First-principles data

Task: estimate the rVV10 result for Sn4SSe7 [No. 156].
Answer: unit cell volume 319.0 Å³ and number of formula units Z 1